Calculated properties

Crystal  Symmetry  Theory  Shear modulus (Hill average) [GPa]  Young's modulus (Hill average) [GPa]  Elastic constant C11 [GPa]  Elastic constant C12 [GPa]  Elastic constant C13 [GPa]
KNbSe2  P63/mmc, hexagonal  DFT-LDA  44.53  110.2  126.5  43.49  36.74